Computed values

formula & space group & method & result \\
\hline
CrCmO4Cl & C2/m & HSE06 & theoretical lowest direct bandgap 2.93 eV; theoretical band-gap energy (incl. SOC) 2.52 eV \\
Mn6Ni16P7 & Fm-3m & r²SCAN & V_zz(Mn) 2.74 ×10²¹ V/m²; manganese electric field gradient (EFG) asymmetry parameter 0.00; size of the Mn NMR quadrupolar coupling C_Q 21.9 MHz; highest nuclear quadrupole resonance frequency of manganese 6.57 MHz \\